DFT results

When PdHg (P213) is calculated with r²SCAN, the magnetic moment is 0.00 μB/formula unit.
When Sr2MnAs2 (Cmc21) is calculated with r²SCAN, the magnetic moment is 0.00 μB per formula unit.
We ran r2SCAN+rVV10 on KAgCuF6 (C2/c) and found that its total magnetic moment is 0.00 μB per formula unit.
We ran r2SCAN+U on Ba8Co6Nb2O23 (P1) and found that its net magnetic moment is 10.00 μB/formula unit.
When SrReF6 (Fm-3m) is calculated with LDA (remark: other calculations of this phase find no net moment), the magnetic moment is 3.00 μB per formula unit.
When BeMn3Te4 (P-4m2) is calculated with B1WC, the total spin moment is 0.00 μB/formula unit.
When K3Co2NiF9 (R-3m) is calculated with r²SCAN (remark: another spin order may be lower), the total spin moment is 8.01 μB per formula unit.
When K2PtH4 (P4/mmm) is calculated with r²SCAN, the magnetic moment per formula unit is 0.00 μB.
We ran GGA-PBE on NdOs2Si2 (I4/mmm) (remark: 4f moments left out) and found that its magnetic moment is 0.00 μB per formula unit.
When Ti5Co2ZnIn2 (P4/mbm) is calculated with r²SCAN, the net moment per formula unit is 0.00 μB.
When CoRh4Ir4 (I4/mmm) is calculated with r²SCAN, the magnetic moment is 0.00 μB per formula unit.
We ran r2SCAN+rVV10 on NiSi2 (Fm-3m) and found that its net moment is 0.00 μB/formula unit.
When Cs2SrV4O12 (P4/mmm) is calculated with GGA-PBE, the total spin moment per formula unit is 0.00 μB.
We ran r²SCAN on Pt3SnBi2 (Cmcm) and found that its M_tot is 0.00 μB per formula unit.
When Mg3Pd (P63/mmc) is calculated with GGA-PBE, the total spin moment is 0.00 μB/formula unit.
We ran rVV10 on CrRh3 (Pm-3m) (remark: other calculations of this phase find no net moment) and found that its total spin moment is 1.26 μB per formula unit.
We ran r²SCAN on Ho3Tl4 (R-3) (remark: 4f moments left out) and found that its net moment is 0.00 μB/formula unit.
We ran r²SCAN on V5MoFe4 (P4/mmm) (remark: doubtful) and found that its magnetic moment is 2.89 μB/formula unit.
We ran GGA-PBEsol on Ca4Mn3Zn (Pmm2) (remark: another spin order may be lower) and found that its total spin moment is 10.17 μB/formula unit.
We ran r²SCAN on NiVAs2 (Pmn21) (remark: another spin order may be lower) and found that its magnetic moment is 1.06 μB per formula unit.
We ran GGA-PBEsol on Sc5Co4Sn (P4/mmm) (remark: doubtful) and found that its net moment is 0.41 μB/formula unit.
We ran r²SCAN on LiTlF2 (P4/nmm) and found that its total magnetic moment is 0.00 μB/formula unit.
When CoRu2 (P-3m1) is calculated with GGA-PBE (remark: other calculations of this phase find no net moment), the total spin moment is 0.98 μB per formula unit.
We ran HISS on MnFeIr4Ga8 (C2/m) (remark: another spin order may be lower) and found that its M_tot is 6.12 μB per formula unit.
When UPt2Si2 (I4/mmm) is calculated with HSE12 (remark: another spin order may be lower), the magnetic moment is 0.62 μB per formula unit.
We ran r²SCAN on VW (Pm-3m) and found that its M_tot is 0.00 μB per formula unit.
We ran r²SCAN on Nb2CuZn3 (P63/mmc) (remark: the magnetic order is undecided) and found that its total magnetic moment is 0.23 μB/formula unit.
We ran GGA-PBE on KB2H7 (P21212) and found that its magnetic moment per formula unit is 0.00 μB.
We ran HSE06+D3 on PbSnS2 (P21/c) and found that its net moment is 0.00 μB/formula unit.
We ran PBEsol+SOC on PbReF6 (R-3m) (remark: another spin order may be lower) and found that its total spin moment is 2.88 μB per formula unit.
When Ca2Nb5O9 (P4/mmm) is calculated with r²SCAN, the total spin moment is 0.00 μB per formula unit.
We ran r²SCAN on MnFeCo6 (Amm2) and found that its M_tot per f.u. is 17.69 Bohr magnetons.